[DFT-r2SCAN] CuGa3Pd4Sr2 in #115: reflectivity (450 nm) = 49 %, reflectivity (550 nm) = 59 %, reflectivity (633 nm) = 66 %, reflectivity (650 nm) = 67 %
[DFT-r2SCAN] Hf4N2Rh in #63: volume-normalized absorption cross section of a small nanosphere in water (400–700 nm) = 19 μm²/μm³, volume-normalized absorption cross section of a small nanosphere in water (700–1350 nm) = 4.9 μm²/μm³
[DFT-r2SCAN] Ni2RhPtSi2 in P4mm: average volume per atom = 12.3 Å³ per atom
[r2SCAN+SOC] BaCl4H2 in #70: valence-band spin-splitting energy = 0.00 meV, α (VB spin splitting) = 0.00 eV Å, conduction-electron spin splitting = 0.00 meV, k-linear conduction-band spin-splitting coefficient = 0.00 eV Å